Calculated properties

Calculations on trigonal BaHf6N8 (P-31m) with DFT (r2SCAN) yield a net magnetic moment of 0.00 μB/formula unit. Calculations on La2Be29Si4 (P321) with DFT (r2SCAN) yield a net magnetic moment of 0.00 μB/formula unit. With TM, we obtain for monoclinic Ti8Co6PdPt (P2/m) (remark: another spin order may be lower) a net magnetic moment of 6.93 μB/formula unit. Calculations on tetragonal ScZr5Al2 (I4/mmm) with DFT (r2SCAN) yield a net magnetic moment of 0.00 μB/formula unit. With DFT (r2SCAN), we obtain for hexagonal RaSn3O4 (P-62c) a net magnetic moment of 0.00 μB/formula unit. With hybrid DFT (HSE06), we obtain for orthorhombic Gd2Ni8SiGe (Immm) (remark: another spin order may be lower) a net magnetic moment of 12.63 μB/formula unit. Calculations on orthorhombic La3PdSi2 (Pnma) with DFT (r2SCAN) yield a net magnetic moment of 0.94 μB/formula unit. Calculations on hexagonal CsSnCl3 (P6_3mc) with DFT (PBE) yield a net magnetic moment of 0.00 μB/formula unit. With r2SCAN+U+rVV10, we obtain for NH4CoPO4·H2O (Pmn21) a net magnetic moment of 0.00 μB/formula unit. Calculations on monoclinic FePb2TaO6 (C2/m) with PBEsol+U (remark: other calculations of this phase find no net moment) yield a net magnetic moment of 5.0 μB/formula unit. Calculations on monoclinic In2MnZr2S6 (C2/m) with hybrid DFT (HSE06) (remark: other calculations of this phase find no net moment) yield a net magnetic moment of 5.00 μB/formula unit. With DFT (r2SCAN), we obtain for orthorhombic TeSeO4 (Ima2) a net magnetic moment of 0.00 μB/formula unit.